{"compound": "ScFeCo", "space_group": "#91", "method": "PBE", "total magnetic moment per formula unit [μB]": 2.83}
{"compound": "La7Pt2Ag", "space_group": "P4/mbm", "method": "r2SCAN", "total spin moment [μB per formula unit]": 0.00}
{"compound": "Hf4SiN2H", "space_group": "#63", "method": "r2SCAN", "net moment per formula unit [μB]": 0.00}
{"compound": "Nb2B3", "space_group": "#63", "method": "r2SCAN", "total spin moment per formula unit [μB]": 0.00}
{"compound": "Hf2MnPt9", "space_group": "#123", "method": "PBEsol", "remark": "other calculations of this phase find no net moment", "net magnetic moment [μB/formula unit]": 4.43}
{"compound": "MnIn2AlO6", "space_group": "#187", "method": "r2SCAN", "remark": "the magnetic order is undecided", "magnetic moment [μB per formula unit]": 0.00}
{"compound": "MgPNS2", "space_group": "P21/c", "method": "r2SCAN+rVV10", "net magnetic moment [μB/formula unit]": 0.00}
{"compound": "MnGaB", "space_group": "#74", "method": "r2SCAN", "remark": "the magnetic order is undecided", "total spin moment [μB per formula unit]": 2.11}
{"compound": "NdHI2", "space_group": "#194", "method": "rVV10+SOC", "remark": "another spin order may be lower", "total spin moment [μB/formula unit]": 2.98}
{"compound": "ZrMnGe", "space_group": "I4/mmm", "method": "PBEsol", "remark": "other calculations of this phase find no net moment", "total magnetic moment per formula unit [μB]": 1.67}
{"compound": "ZnCo4Fe6GeO16", "space_group": "Cm", "method": "r2SCAN", "remark": "the magnetic order is undecided", "total magnetic moment per formula unit [μB]": 29.94}
{"compound": "NiGa15Bi8P8", "space_group": "#5", "method": "r2SCAN+rVV10", "total spin moment [μB/formula unit]": 0.00}
{"compound": "L10 PdNi", "space_group": "#123", "method": "PBE", "total magnetic moment [μB per formula unit]": 1.09}
{"compound": "VCuCl2F", "space_group": "#12", "method": "WC+U", "total spin moment per formula unit [μB]": 0.00}
{"compound": "C4H12Br4FeP", "space_group": "#216", "method": "PBEsol+SOC", "remark": "other calculations of this phase find no net moment", "total spin moment per formula unit [μB]": 4.99}
{"compound": "CaPd4Si3", "space_group": "#11", "method": "r2SCAN", "net magnetic moment [μB per formula unit]": 0.00}
{"compound": "CoRuAg3Cu3", "space_group": "#10", "method": "PBEsol", "remark": "another spin order may be lower", "total magnetic moment [μB/formula unit]": 2.01}
{"compound": "TiV2ZnC2", "space_group": "#166", "method": "r2SCAN", "magnetic moment [μB/formula unit]": 0.00}
{"compound": "Ca3MnN3", "space_group": "#63", "method": "AM05", "remark": "not the ground state; doubtful: the smearing may have much effect on the result", "total magnetic moment per formula unit [μB]": 1.82}
{"compound": "Cu3MnCr8Se16", "space_group": "#160", "method": "r2SCAN", "magnetic moment [μB per formula unit]": 26.26}
{"compound": "MnGa2S4", "space_group": "R3m", "method": "rev-vdW-DF2", "remark": "another spin order may be lower", "total magnetic moment [μB per formula unit]": 4.27}
{"compound": "cubic BaNbO3", "method": "r2SCANh", "total magnetic moment [μB per formula unit]": 0.00}
{"compound": "Mn3Ge", "space_group": "#221", "method": "PBE+rVV10L", "remark": "doubtful; other calculations of this phase find no net moment", "total spin moment [μB/formula unit]": 5.09}
{"compound": "CrMnB3", "space_group": "#63", "method": "r2SCAN", "magnetic moment [μB per formula unit]": 0.00}
{"compound": "PrZnSbO", "space_group": "#129", "method": "PBEsol", "remark": "other calculations of this phase find no net moment", "magnetic moment per formula unit [μB]": 2.01}
{"compound": "Cu2CdGeS4", "space_group": "#121", "method": "r2SCAN", "net moment per formula unit [μB]": 0.00}
{"compound": "Sc2Fe3Si", "space_group": "#38", "method": "r2SCAN", "total magnetic moment per formula unit [μB]": 5.25}
{"compound": "HgBO2", "space_group": "#5", "method": "HSE06", "total magnetic moment per formula unit [μB]": 0.00}
{"compound": "LiCa2YO4", "space_group": "#141", "method": "r2SCAN", "total magnetic moment per formula unit [μB]": 0.00}
{"compound": "Ta4MnFe3", "space_group": "#123", "method": "r2SCAN", "total spin moment [μB per formula unit]": 2.89}
{"compound": "Hf3VO8", "space_group": "#6", "method": "PBEsol", "remark": "another spin order may be lower", "net magnetic moment [μB per formula unit]": 1.00}
{"compound": "Na2ZnSiO4", "space_group": "#7", "method": "HSE06", "total spin moment per formula unit [μB]": 0.00}